[HSE06] BaKPO4 (space group Pnma): electronic permittivity = 2.68, refractive index = 1.64, birefringence = 0.007, reflectance below the gap = 0.058, electronic polarisability = 9.35 Å³ per formula unit
[PBEsol] Na4Se3S (space group P3m1): calculated band gap = 0.58 eV